Task: estimate the DD-PBE0 result for trigonal CaZn2P2 (space group P-3m1, No. 164) (+4.5% [11-20] uniaxial strain, lateral dimensions fixed).
Answer: calculated direct band gap 1.305 eV